Calculated properties

γ-CuTi-type AgTi by revPBE → average DOS within approximately ±0.2 eV of the Fermi level 0.477 states/eV per atom